DFT results

- CuPd8Mo2 (C2/m): r2SCAN elastic constant (C46) -2.1 GPa
- RuSi (C2/m): r2SCAN elastic constant (C44) 112 GPa, elastic constant (C55) 141 GPa, elastic constant (C66) 103 GPa, elastic constant (C15) -25.5 GPa, elastic constant (C25) -17.8 GPa, elastic constant (C35) 6.7 GPa
- CoPdPt4 (P4/mmm): r2SCAN elastic constant (C11) 432 GPa, elastic constant (C12) 126 GPa, elastic constant (C13) 188 GPa, elastic constant (C33) 320 GPa, elastic constant (C44) 86.0 GPa, elastic constant (C66) 47.0 GPa
- Y2MgCBi (P4/mmm): r2SCAN elastic constant (C11) 163 GPa, elastic constant (C12) 39.1 GPa, elastic constant (C13) 44.3 GPa, elastic constant (C33) 151 GPa, elastic constant (C44) 62.1 GPa, elastic constant (C66) 47.8 GPa
- IrCaO4 (P2_1): r2SCAN elastic constant (C44) 44.9 GPa, elastic constant (C55) 58.4 GPa, elastic constant (C66) 132 GPa, elastic constant (C15) 33.2 GPa, elastic constant (C25) -9.0 GPa, elastic constant (C35) 24.5 GPa
- CuCo2Sc6 (Immm): r2SCAN elastic constant (C11) 111 GPa, elastic constant (C12) 58.4 GPa, elastic constant (C13) 49.1 GPa, elastic constant (C22) 111 GPa, elastic constant (C23) 61.2 GPa, elastic constant (C33) 114 GPa
- C8H6Br4 (P-1): r2SCAN+rVV10 elastic constant (C45) -0.7 GPa, elastic constant (C46) 0.8 GPa, elastic constant (C56) 2.2 GPa
- CaCrF4 (I4/mcm): r2SCAN+U elastic constant (C11) 126 GPa, elastic constant (C12) 56.9 GPa, elastic constant (C13) 59.2 GPa, elastic constant (C33) 166 GPa, elastic constant (C44) 40.5 GPa, elastic constant (C66) 40.2 GPa
- PtScY (P-62m): r2SCAN elastic constant (C11) 133 GPa, elastic constant (C12) 90.4 GPa, elastic constant (C13) 65.9 GPa, elastic constant (C33) 134 GPa, elastic constant (C44) 19.1 GPa
- Zr4C2AsS (P-6m2): r2SCAN elastic constant (C11) 293 GPa, elastic constant (C12) 92.5 GPa, elastic constant (C13) 114 GPa, elastic constant (C33) 317 GPa, elastic constant (C44) 140 GPa
- Au2PdMg3Y3 (P-62m): r2SCAN elastic constant (C11) 102 GPa, elastic constant (C12) 58.0 GPa, elastic constant (C13) 68.8 GPa, elastic constant (C33) 93.0 GPa, elastic constant (C44) 33.6 GPa
- GaSbO4 (Cmmm): r2SCAN elastic constant (C11) 549 GPa, elastic constant (C12) 22.4 GPa, elastic constant (C13) 124 GPa, elastic constant (C22) 308 GPa, elastic constant (C23) 172 GPa, elastic constant (C33) 481 GPa
- ThCe4O10 (I4/m): r2SCAN elastic constant (C11) 338 GPa, elastic constant (C12) 131 GPa, elastic constant (C13) 107 GPa, elastic constant (C33) 363 GPa, elastic constant (C44) 57.0 GPa, elastic constant (C66) 83.1 GPa
- BiLaBa2O6 (P2_1/c): r2SCAN elastic constant (C11) 182 GPa, elastic constant (C12) 98.3 GPa, elastic constant (C13) 81.9 GPa, elastic constant (C22) 175 GPa, elastic constant (C23) 61.9 GPa, elastic constant (C33) 196 GPa
- Ta2Mo9 (C2/m): r2SCAN elastic constant (C11) 462 GPa, elastic constant (C12) 156 GPa, elastic constant (C13) 166 GPa, elastic constant (C22) 472 GPa, elastic constant (C23) 158 GPa, elastic constant (C33) 463 GPa
- C15H9ClO (P21): r2SCAN+rVV10 elastic constant (C11) 16.3 GPa, elastic constant (C12) 7.6 GPa, elastic constant (C13) 8.1 GPa, elastic constant (C22) 27.1 GPa, elastic constant (C23) 15.2 GPa, elastic constant (C33) 19.1 GPa